Simulation summary

| Crystal | Symmetry | System | expt. | Method | Remark | Result |
|---|---|---|---|---|---|---|
| KO<sub>12</sub>P<sub>4</sub>Pr | P2<sub>1</sub>, monoclinic | - | - | HSE06 hybrid DFT | - | high-frequency relative permittivity 2.49; optical index n 1.58; optical anisotropy Δn 0.016; below-gap reflectance 0.050; α<sub>e</sub> 19.9 Å³ per formula unit |
| IrMnSiTi | F-43m, cubic | - | - | r2SCAN meta-GGA | - | high-frequency relative permittivity 23.9; lattice contribution to the static dielectric constant 25.5; optical index n 4.89; optical anisotropy Δn 0.000; below-gap reflectance 0.436; α<sub>e</sub> 10.7 Å³ per formula unit |
| Ti2SnO6 | P-31m | - | - | r2SCAN meta-GGA | has imaginary modes | high-frequency relative permittivity 5.65; optical index n 2.38; optical anisotropy Δn 0.273; below-gap reflectance 0.166; α<sub>e</sub> 14.1 Å³ per formula unit; highest LO frequency of the IR-active modes 769 cm-1 |
| SnVO4 | Cmmm | - | - | HSE06 hybrid DFT | - | high-frequency relative permittivity 5.30; optical index n 2.30; optical anisotropy Δn 0.290; below-gap reflectance 0.156; α<sub>e</sub> 9.23 Å³ per formula unit |
| LiScGe2O6 | P21/c | - | - | r2SCAN meta-GGA | - | high-frequency relative permittivity 3.35; lattice contribution to the static dielectric constant 6.89; optical index n 1.83; optical anisotropy Δn 0.009; below-gap reflectance 0.086; α<sub>e</sub> 12.3 Å³ per formula unit |
| FeO<sub>6</sub>RuSr<sub>2</sub> | C2/m, monoclinic | - | - | r2SCAN+U and HSE06 | - | high-frequency relative permittivity 6.28; lattice contribution to the static dielectric constant 28.8; optical index n 2.51; optical anisotropy Δn 0.008; below-gap reflectance 0.185; α<sub>e</sub> 18.4 Å³ per formula unit |
| Cu<sub>2</sub>HfMnS<sub>4</sub> | I-42m, tetragonal | - | - | r2SCAN and PBEsol+U | - | high-frequency relative permittivity 8.32; lattice contribution to the static dielectric constant 2.27; optical index n 2.88; optical anisotropy Δn 0.115; below-gap reflectance 0.235; α<sub>e</sub> 27.3 Å³ per formula unit |
| CuLuO<sub>2</sub> | R-3m, rhombohedral | - | - | r2SCAN meta-GGA | - | high-frequency relative permittivity 4.80; lattice contribution to the static dielectric constant 5.72; optical index n 2.19; optical anisotropy Δn 0.178; below-gap reflectance 0.139; α<sub>e</sub> 7.72 Å³ per formula unit |
| Al<sub>2</sub>LiMg<sub>4</sub>Na<sub>3</sub>O<sub>24</sub>P<sub>6</sub> | C2, monoclinic | - | - | r2SCAN meta-GGA | - | high-frequency relative permittivity 2.70; lowest optic-mode frequency ω<sub>opt</sub>,min 74 cm-1; highest Γ-point phonon frequency including LO–TO splitting 1181 cm-1; polar coupling factor 1/ε(∞) − 1/ε(0) 0.298 |
| AgRhF4 | P21/c | - | - | r2SCAN meta-GGA | - | high-frequency relative permittivity 4.50; lattice contribution to the static dielectric constant 5.43; optical index n 2.12; optical anisotropy Δn 0.096; below-gap reflectance 0.129; α<sub>e</sub> 10.1 Å³ per formula unit |
| NaBa4Ga2B8O18Br3 | P42nm | - | - | r2SCAN meta-GGA | - | high-frequency relative permittivity 2.96; lowest Γ-point optical vibrational wavenumber 9 cm-1; highest Γ-point phonon frequency including LO–TO splitting 1431 cm-1; average frequency ω<sub>avg</sub> of the polar lattice vibrations 130 cm-1 |
| Co(H<sub>2</sub>PO<sub>4</sub>)<sub>2</sub>·2H<sub>2</sub>O | P2<sub>1</sub>/c, monoclinic | - | - | HSE06 hybrid DFT | - | high-frequency relative permittivity 2.48; optical index n 1.57; optical anisotropy Δn 0.066; below-gap reflectance 0.050; α<sub>e</sub> 14.5 Å³ per formula unit |
| FNaNiO<sub>4</sub>S | C2/c, monoclinic | - | - | HSE06 hybrid DFT | - | high-frequency relative permittivity 2.55; optical index n 1.60; optical anisotropy Δn 0.040; below-gap reflectance 0.053; α<sub>e</sub> 7.36 Å³ per formula unit |
| MgNi<sub>2</sub>O<sub>6</sub>Te | P2<sub>1</sub>/c, monoclinic | - | - | r2SCAN+U and HSE06 | - | high-frequency relative permittivity 3.92; lattice contribution to the static dielectric constant 12.3; optical index n 1.98; optical anisotropy Δn 0.085; below-gap reflectance 0.108; α<sub>e</sub> 12.3 Å³ per formula unit |
| STe | P2<sub>1</sub>2<sub>1</sub>2<sub>1</sub>, orthorhombic | - | - | r2SCAN and r2SCAN+rVV10 | - | high-frequency relative permittivity 8.69; lattice contribution to the static dielectric constant 4.45; optical index n 2.95; optical anisotropy Δn 0.704; below-gap reflectance 0.243; α<sub>e</sub> 11.1 Å³ per formula unit |
| CoMnS<sub>2</sub> | P-4m2, tetragonal | - | - | r2SCAN+U+rVV10 and HSE06 | - | high-frequency relative permittivity 6.41; lattice contribution to the static dielectric constant 3.90; optical index n 2.53; optical anisotropy Δn 0.478; below-gap reflectance 0.188; α<sub>e</sub> 11.9 Å³ per formula unit |
| chalcopyrite-type P<sub>2</sub>SiZn | - | at the r²SCAN equilibrium geometry | electronic permittivity = 9.6 (in the basal plane) | r2SCAN with independent particles and G0W0's gap | - | high-frequency relative permittivity 8.83 |
| Tl<sub>2</sub>Ni(H<sub>2</sub>P<sub>2</sub>O<sub>7</sub>)<sub>2</sub>·2H<sub>2</sub>O | P-1, triclinic | - | - | r2SCAN+U+rVV10 and HSE06 | - | high-frequency relative permittivity 2.69; lattice contribution to the static dielectric constant 5.27; optical index n 1.64; optical anisotropy Δn 0.027; below-gap reflectance 0.059; α<sub>e</sub> 30.1 Å³ per formula unit |
| GaI<sub>3</sub>O<sub>9</sub> | P6<sub>3</sub>, hexagonal | - | - | r2SCAN meta-GGA | - | high-frequency relative permittivity 3.84; lattice contribution to the static dielectric constant 4.25; optical index n 1.96; optical anisotropy Δn 0.103; below-gap reflectance 0.105; α<sub>e</sub> 22.2 Å³ per formula unit |
| As<sub>4</sub>BeSi<sub>2</sub>Zn | I-4, tetragonal | - | - | r2SCAN meta-GGA | - | high-frequency relative permittivity 10.3; lattice contribution to the static dielectric constant 1.28; optical index n 3.21; optical anisotropy Δn 0.037; below-gap reflectance 0.275; α<sub>e</sub> 29.1 Å³ per formula unit |
| AlO<sub>6</sub>Sr<sub>2</sub>V | Fm-3m, cubic | - | - | HSE06 hybrid DFT | - | high-frequency relative permittivity 4.96; optical index n 2.23; optical anisotropy Δn 0.000; below-gap reflectance 0.144; α<sub>e</sub> 14.8 Å³ per formula unit |
| CuTaO3 | Pnma | - | - | r2SCAN meta-GGA | has imaginary modes | high-frequency relative permittivity 8.09; optical index n 2.84; optical anisotropy Δn 0.123; below-gap reflectance 0.230; α<sub>e</sub> 9.41 Å³ per formula unit; highest LO frequency of the IR-active modes 714 cm-1 |
| BiGdO<sub>4</sub> | P2<sub>1</sub>/c, monoclinic | - | - | r2SCAN and HSE06 | - | high-frequency relative permittivity 4.96; lattice contribution to the static dielectric constant 13.3; optical index n 2.23; optical anisotropy Δn 0.104; below-gap reflectance 0.145; α<sub>e</sub> 11.2 Å³ per formula unit |
| 1T-S<sub>2</sub>Ti | - | - | electronic permittivity = 13.7 (in the basal plane, infrared reflectivity), refractive index = 3.79 (at 589 nm, only one index listed) | r2SCAN and r2SCAN+rVV10 | - | high-frequency relative permittivity 16.1; lattice contribution to the static dielectric constant 91.1; optical index n 4.01; optical anisotropy Δn 1.692; below-gap reflectance 0.361; α<sub>e</sub> 11.5 Å³ per formula unit |